trigonal AgAuCu₂Sn₄ (space group No. 156) by SevenNet-l3i5 (machine-learned potential) => cell volume 172.6 Å³, number of formula units Z 1, volume per atom 21.57 Å³
rhombohedral Hg₂Mg₂SSe₃ (space group No. 160) by PET-OMat-S (machine-learned potential) => cell volume (hexagonal axes) 668.4 Å³, number of formula units Z 3